{"compound": "ordered Mg0.75Zn0.25O", "space_group": "Cmmm", "method": "r²SCAN+rVV10", "conventional cell volume [Å³]": 149.3, "number of atoms in the cell": 16}
{"compound": "wurtzite-stannite Cu2CdGeS4", "space_group": "Pmn21", "method": "optB86b-vdW", "cell volume [Å³]": 318.9, "number of formula units Z": 2}
{"compound": "HfP2S6", "space_group": "Fdd2", "method": "HSE06 hybrid DFT", "cell volume (Z = 8) [Å³]": 2062}
{"compound": "AgPtCu", "space_group": "P3m1", "method": "PET-OMat-S (machine-learned potential)", "unit cell volume (Z = 1) [Å³]": 45.11, "volume per atom [Å³]": 15.04}